Calculated properties

crystal  space group  theory  result
Na4MgNi4O10  P1  r2SCAN+U  unit cell volume (Z = 1) 193.2 Å³
Pt6TiSi2  P-62m  GGA-PBEsol  unit cell volume (9 atoms) 133.1 Å³
KFe3O5  R32  r²SCAN  conventional cell volume (hexagonal axes, 54 atoms) 623.7 Å³
BaZn(TeO3)Cl2  Pnma  r²SCAN  unit cell volume 1351 Å³; number of formula units Z 8; volume per atom 21.11 Å³
Ta2V2AuC3  P63/mmc  r²SCAN  unit cell volume (Z = 2) 190.9 Å³; volume per atom 11.93 Å³
Mo6As5P  P-62m  PET-OMat-S (machine-learned potential)  volume of the conventional unit cell 191.8 Å³; number of formula units Z 1
ScPTe  P4/nmm  r²SCAN  unit cell volume (Z = 2) 138.9 Å³
WMo3SeTe7  P3m1  rev-vdW-DF2  volume of the unit cell (12 atoms) 296.7 Å³
Mg2TaN3  Imm2  GGA-PBE  unit cell volume (Z = 2) 127.7 Å³
Np2N3  Ia-3  r²SCAN  unit-cell volume 1224 Å³; number of formula units Z 16
CdHg3S4  P-43m  PET-MAD-S 1.6 (machine-learned potential)  unit cell volume (8 atoms) 207.7 Å³; volume per atom 25.96 Å³
Mg4ZnCdO6  C2/m  SevenNet-0 (machine-learned potential)  unit-cell volume 250.6 Å³; number of formula units Z 2
LaZnIn2  P4/mmm  r²SCAN  unit cell volume 101.1 Å³; number of formula units Z 1; volume per atom 25.29 Å³
Cd3Zn2S3Te2  I-4m2  GGA-PBEsol  cell volume V 518.4 Å³; number of formula units Z 2
ruthenium(III) oxide (Ru2O3)  R-3c  GFN1-xTB (tight binding)  unit-cell volume (hexagonal axes, 30 atoms) 337.2 Å³
MgCdAs4  F222  PET-OMAD-S (machine-learned potential)  conventional cell volume 581.4 Å³; number of atoms in the cell 24
LaN4  I41/amd  r2SCAN+rVV10  cell volume (20 atoms) 380.0 Å³
alpha-magnesium bismuthide  P-3m1  r2SCAN+rVV10  cell volume V 137.9 Å³; number of atoms in the cell 5
Al2Ti3Si2O13  P31m  r²SCAN  unit-cell volume 219.8 Å³; number of atoms in the cell 20; volume per atom 10.99 Å³
niobium arsenide (NbAs)  Cmcm  r²SCAN  conventional cell volume 412.9 Å³; number of atoms in the cell 24
H2TaNbO6  R3  GGA-PBE  cell volume V (hexagonal axes) 276.2 Å³; number of formula units Z 3
V4Au3  P6/mmm  PET-OMat-S (machine-learned potential)  unit cell volume (7 atoms) 114.3 Å³
Nb5Ge3  P63/mcm  r²SCAN  unit cell volume (Z = 2) 270.7 Å³
TaMn4Rh  F-43m  MS0  volume of the conventional unit cell 286.7 Å³; number of atoms in the cell 24; volume per atom 11.95 Å³